formula & space group & system & theory & result \\
\hline
MoPd6Pt2 & C2/m & - & r2SCAN meta-GGA & energy above hull 0.0 meV/atom; cohesive energy 4.76 eV/atom; states at Fermi level 0.77 per eV per atom; unenhanced Sommerfeld coefficient 16.38 mJ/(mol K²); density 13.88 g/cm³; formation energy with spin-orbit coupling -0.138 eV/atom \\
YbHCl & P4/nmm & - & r2SCAN meta-GGA & isochoric heat capacity (50 K) 20.4 J/(mol K); isochoric heat capacity (100 K) 36.9 J/(mol K); isochoric heat capacity (200 K) 47.1 J/(mol K); isochoric heat capacity (298 K) 53.1 J/(mol K); isochoric heat capacity (600 K) 65.4 J/(mol K); isochoric heat capacity (1000 K) 70.8 J/(mol K) \\
VS & Pnma & -1% biaxial strain in the (001) plane & PBEsol+DMFT & electronic heat capacity coefficient γ 6.840 mJ/(mol K²) \\
LaNiZn2 & Cmcm & - & r2SCAN meta-GGA & energy above hull 0.0 meV/atom; cohesive energy 3.29 eV/atom; states at Fermi level 0.42 per eV per atom; unenhanced Sommerfeld coefficient 4.00 mJ/(mol K²); density 7.42 g/cm³ \\
Co2RhIr & I-4m2 & - & r2SCAN meta-GGA & energy above hull 81 meV/atom; cohesive energy 5.44 eV/atom; states at Fermi level 1.14 per eV per atom; unenhanced Sommerfeld coefficient 10.72 mJ/(mol K²); density 13.62 g/cm³; formation energy with spin-orbit coupling 0.055 eV/atom \\
weberite-type La3NbO7 & Pnma & - & r2SCAN meta-GGA & vibrational entropy (50 K) 24 J/(mol K); vibrational entropy (100 K) 76 J/(mol K); vibrational entropy (200 K) 179 J/(mol K); vibrational entropy (298 K) 263 J/(mol K); vibrational entropy (600 K) 434 J/(mol K); vibrational entropy (1000 K) 570 J/(mol K) \\
rhombohedral Zr2Ni17 & R-3m & - & r2SCAN meta-GGA & energy above hull 44 meV/atom; cohesive energy 4.91 eV/atom; states at Fermi level 1.01 per eV per atom; unenhanced Sommerfeld coefficient 45.4 mJ/(mol K²); density 8.79 g/cm³ \\
orthorhombic In9GaSn2 & Pmmm & - & r2SCAN meta-GGA & cohesive energy 2.52 eV/atom; states at Fermi level 0.41 per eV per atom; unenhanced Sommerfeld coefficient 11.5 mJ/(mol K²); density 7.17 g/cm³; formation energy with spin-orbit coupling 0.059 eV/atom \\
BaYCuS3 & Cmcm & - & r2SCAN meta-GGA & isochoric heat capacity (50 K) 44.4 J/(mol K); isochoric heat capacity (100 K) 91.8 J/(mol K); isochoric heat capacity (200 K) 129.0 J/(mol K); isochoric heat capacity (298 K) 139.8 J/(mol K); isochoric heat capacity (600 K) 147.0 J/(mol K); isochoric heat capacity (1000 K) 148.8 J/(mol K) \\
CaHf4Se8 & R-3m & - & r2SCAN+rVV10 & energy above hull 8 meV/atom; cohesive energy 5.52 eV/atom; states at Fermi level 0.31 per eV per atom; unenhanced Sommerfeld coefficient 9.5 mJ/(mol K²); density 6.98 g/cm³; formation energy with spin-orbit coupling -1.629 eV/atom \\
cubic CsAuGe2Cl6 & Pa-3 & - & a learned potential, harmonic, on a structure that the potential relaxed and DFT didn't & ratio of the lowest phonon gap's upper edge to its lower (1 if there is no gap) by a learned potential 1.13; zero-point energy by a learned potential 28.6 meV per atom; vibrational entropy at 298 K by a learned potential 420 J/(mol K) \\
tetragonal Mo5B3 & I4/mcm & - & r2SCAN meta-GGA & isochoric heat capacity (50 K) 18.4 J/(mol K); isochoric heat capacity (100 K) 70.4 J/(mol K); isochoric heat capacity (200 K) 132.0 J/(mol K); isochoric heat capacity (298 K) 160.8 J/(mol K); isochoric heat capacity (600 K) 188.0 J/(mol K); isochoric heat capacity (1000 K) 195.2 J/(mol K) \\